TASK predicts that Ge2 La1 Mo2 O16 Y3 [#5] (remark: doubtful) has an electron effective mass of 2.62 electron masses.

hybrid DFT (HSE06) predicts that a Sr–Sr defect pair (Sr_Hf–Sr_Hf) in ordered Hf0.5Zr0.5O2 [#7] (an ordered alloy) (remark: the host may rearrange around Sr_Hf–Sr_Hf(0)) has a metastable transition level above valence band (0/-1) of 1.74 eV and a metastable transition level below conduction band (0/-1) of 3.84 eV.

When unstrained AlAs (F-43m) is measured, the refractive index is 3.2 (300 K). When unstrained AlAs (zincblende, F-43m) is measured, the electronic permittivity is 8.16. DFT (r2SCAN) predicts that zinc blende aluminium arsenide (+1% biaxial strain in the (111) plane) has a lowest optical phonon at the zone centre (negative if imaginary) of 349.8 cm⁻¹, a mean electronic relative permittivity of 8.280, a long-wavelength refractive index (mean over directions) of 2.877 and a birefringence (extraordinary less ordinary index) of -0.021.

r2SCAN+DMFT at 600 K with a fixed double counting, paramagnetic gives Ca3LaCo4N4 [P-42m] (double counting: fixed, bands: r2scan, kelvin: 600) a paramagnet's gap by DMFT of 0.0 eV, a paramagnet's largest lasting local moment along one axis by DMFT of 0.84 μB and a largest instantaneous local moment along one axis by DMFT of 1.58 μB.

DFT (r2SCAN) gives Ag4Si2TeSe5 [Cm] a formation energy of -0.3 eV per atom.

DFT (r2SCAN) predicts that Al2 Ca1 Cu2 [#129] has a nearest neighbours (Cu–Al) of 2.43 Å and a nearest neighbours (Ca–Cu) of 3.19 Å.

DFT (r2SCAN) gives Ga1 Sc2 Sn3 [#141] a reflectance (450 nm) of 55 %, a reflectance (550 nm) of 59 %, a reflectance (633 nm) of 60 % and a reflectance (650 nm) of 60 %.

r2SCAN+SOC predicts that holes in chalcopyrite BeGeAs2 (remark: The undoped crystal's own electrons and holes change the coefficient by 10 μV/K or more up to 10¹⁸ per cm³ at 900 K, and the second set's often at heavier doping and lower temperature too. Those values hang on the gap, and on giving electrons and holes the same relaxation time. r2SCAN usually makes a gap too narrow. HSE06 gives these bands a gap of 1.19 eV) has a highest power factor over relaxation time (with a coefficient of at least 100 microvolt per K, 300 K) of 6.6 ×10¹⁰ W/(m K² s) and a highest power factor over relaxation time (with a coefficient of at least 100 microvolt per K, 600 K) of 27 ×10¹⁰ W/(m K² s).

r2SCAN+rVV10 gives a TaRu(110)/AlGa3N4(010) [wurtzite (11-20)] junction a shortest distance across of 1.93 Å and an interface dipole of 0.41 eV.

Experimentally, La2Ti2O7 (monoclinic layered perovskite, P21) has a density of 5.78 g/cm³ (theoretical density from unit cell). DFT (r2SCAN) gives lanthanum dititanate (La2Ti2O7) [#12] a lattice constant a of 7.475 Å, a lattice constant b of 9.589 Å, a lattice constant c of 5.164 Å, a density of 4.441 g/cm³, a mean distance to the nearest neighbour of 1.926 Å and a β of the conventional cell of 101.2 °.

DFT (r2SCAN) predicts that Eu4 H14 Mg3 [#189] has an energy above hull of 3 meV/atom, a cohesive energy of 2.73 eV/atom and a density of 4.63 g/cm³.

r2SCAN+SOC predicts that holes in alphaII-oxovanadium(V) phosphate has a Seebeck coefficient at 300 K (doping 1e+18 per cm³) of 610 μV/K, a Seebeck coefficient at 300 K (doping 1e+19 per cm³) of 413 μV/K, a Seebeck coefficient at 300 K (doping 1e+20 per cm³) of 221 μV/K and a Seebeck coefficient at 300 K (doping 1e+21 per cm³) of 76 μV/K.